Simulation summary

- Se6Ti2Zr (space group C2/m): r2SCAN+D3(BJ) conventional cell volume (Z = 2) 428.1 Å³
- HfPtSSe3 (space group P3m1): optB88-vdW conventional cell volume 139.9 Å³, number of formula units Z 1
- Ga3InS4 (space group P3m1): PBE+D3(BJ) conventional cell volume 179.8 Å³, number of formula units Z 1, volume per atom 22.48 Å³
- AlLa2NO3 (space group I4mm): r2SCAN conventional cell volume (Z = 2) 181.3 Å³